Simulation summary

| crystal | space group | method | mean distance from the Li site to its 2 nearest neighbours [Å] |
|---|---|---|---|
| Li2CrInO4 | C2/m | DFT (PBEsol) | 2.147 |